When lanthanum yttriate (Imma) is calculated with r²SCAN, the B/G is 2.27, the P-wave velocity VP is 6.04 km/s, the shear sound velocity is 3.18 km/s, the mean acoustic wave velocity is 3.56 km/s, the Debye temperature TD is 425 K and the minimum lattice thermal conductivity is 1.1 W/(m·K).